{"compound": "YScTa2O8 (yttrium scandium tantalum oxide)", "space_group": "P2", "method": "PBEsol", "unit cell volume (Z = 1) [Å³]": 144.5}
{"compound": "Al2As2GaSb", "space_group": "Cm", "method": "PBE", "unit cell volume (Z = 2) [Å³]": 307.6}